{"formula": "a-Al0.9Si0.1O1.55/1L MoS2", "xc": "r²SCAN with hybrid band edges", "remark": "a learned potential made the glass; this method failed its lab check", "valence band discontinuity (barrier for holes) [eV]": 3.182}